Simulation summary

Within r2SCAN shifted to the HSE06 gap, monoclinic K2Mg2TeO6 in C2/m is found to have an onset of direct absorption at 1 per μm of 5.55 eV, a theoretical onset above band gap of 0.58 eV, an onset of direct absorption at 10 per μm of 5.84 eV, a direct absorption at 589 nm of 0.00 per μm and an efficiency of an ideal solar cell 0.5 μm thick by direct absorption of 0.0 %.

A 2D sheet of monoclinic ZrSnSSe3 in Pm (2 ML) was studied in HSE06+D3 (remark: doubtful: differences from other cells or methods may come from unequal k-meshes, smearings or other settings), where its cleavage energy equals 0.22 J/m2.